Task: estimate the r2SCAN result for HgBeS2 (space group I-42d, No. 122).
Answer: mean energy of the longitudinal polar phonons 26 meV

Task: estimate the Boltzmann equation in r2SCAN result for ScAlO3 (scandium aluminate) (space group P63cm, No. 185).
Answer: proportion of the phonon thermal conductivity due to interband tunnelling at 300 K in r2SCAN 5.71 %, κL,max/κL,min at 300 K (r2SCAN, BTE) 1.05, κ_lat along the lowest-conductivity axis (T = 300 K, BTE, r²SCAN) 17.29 W m-1 K-1, mean relative phonon linewidth at 300 K (r2SCAN) 1.3 % and average κL at 300 K (BTE, r2SCAN) 17.55 W m-1 K-1

Task: estimate the r2SCAN result for NaLi3(NO3)4 (space group R32, No. 155).
Answer: average QTAIM charge of Na 0.91 e, average QTAIM charge of Li 0.92 e, average QTAIM charge of N 0.92 e and average QTAIM charge of O -0.61 e

Task: estimate the r2SCAN result for Ta2NiGe (space group P-1, No. 2).
Answer: occupation n_5d per Ta atom 4.1, occupied Ta 5d band center relative to the Fermi level -2.50 eV, occupation n_3d per Ni atom 8.7, occupied Ni 3d band center relative to the Fermi level -2.70 eV, occupation n_4s per Ge atom 1.3 and occupied Ge 4s band center relative to the Fermi level -9.77 eV

Task: estimate the r2SCAN+rVV10 with HSE06 band edges result for a film of cubic magnesium sulfide (100) on tetragonal copper gallium sulfide (110).
Answer: valence-band offset (film minus the substrate) -1.32 eV and conduction-band offset (film minus the substrate) 0.335 eV

Q: What does r2SCAN+rVV10 give for La4Ru2Cl (space group R-3m, No. 166)?
A: The G-modulus is 15 GPa and the Young's modulus E is 41 GPa.

Q: What does r2SCAN give for Al on Hf's site next to Ta on Hf's site in HfO2 (space group Pca21) (remark: some electrons of Al_Hf–Ta_Hf(-4) may be the host's own; Al_Hf–Ta_Hf(-4) may not be converged; some electrons of Al_Hf–Ta_Hf(-5) may be the host's own; Al_Hf–Ta_Hf(-5) may not be converged)?
A: The transition level ε(4-/5-) measured from the VBM is 4.83 eV.

Task: estimate the r2SCAN result for HfTiIrCu (space group F-43m, No. 216).
Answer: Re(ε) at 633 nm -5.7 and imaginary part of the dielectric function at 633 nm 12

Q: What does r2SCAN+rVV10 give for Zr(HPO3)2 (zirconium phosphite) (space group P-3, No. 147)?
A: The H quadrupolar coupling magnitude is 0.120 MHz, the highest H NQR frequency is 0.090 MHz, the principal EFG component Vzz at the P site is -3.20 ×10²¹ V/m², the η of the EFG at P is 0.00, the principal EFG component Vzz at the O site is 8.65 ×10²¹ V/m² and the η of the EFG at O is 0.07.

Task: estimate the r2SCAN+rVV10 result for Sb2SiTe4 (space group R-3m, No. 166).
Answer: magnetic moment per atom 0.00 Bohr magnetons per atom

Task: estimate the r2SCAN result for Al5Si18C20PN4 (space group Pm, No. 6).
Answer: E_f -0.48 eV atom⁻¹

Task: estimate the r2SCAN+rVV10 with HSE06 band edges result for an Al vacancy (V(Al)) in Cu2GaAlTe4 (space group I-4, No. 82).
Answer: transition level ε(0/-) measured from the VBM 0.06 eV, transition level ε(0/-) measured down from the CBM 1.52 eV, transition level ε(-/2-) measured from the VBM 0.39 eV, transition level ε(-/2-) measured down from the CBM 1.20 eV, transition level ε(2-/3-) measured from the VBM 0.73 eV and transition level ε(2-/3-) measured down from the CBM 0.86 eV

Q: What does r2SCAN+rVV10 give for Rb2AuH (space group Cmcm, No. 63)?
A: The principal EFG component Vzz at the H site is 0.071 ×10²¹ V/m², the η of the EFG at H is 0.03, the H quadrupolar coupling magnitude is 0.0049 MHz and the highest H NQR frequency is 0.0037 MHz.

Task: estimate the r2SCAN+rVV10 result for a substitutional Bi impurity at the vanadium site (Bi(V)) in A15 V3Co (1 in 24).
Answer: substitutional energy 2.27 eV

Q: What does HSE06 with spin–orbit coupling give for LaZnSn (space group P63/mmc, No. 194)?
A: The 300 K conductivity-to-relaxation-time ratio (undoped) is 70 ×10¹⁸ per Ω m s, the 600 K conductivity-to-relaxation-time ratio (undoped) is 70 ×10¹⁸ per Ω m s and the 900 K conductivity-to-relaxation-time ratio (undoped) is 71 ×10¹⁸ per Ω m s.

Q: What does r2SCAN give for Cu6AuSi (space group P-6m2, No. 187)?
A: The maximum ρλ over the transport axes is 14.6 ×10⁻¹⁶ Ω m².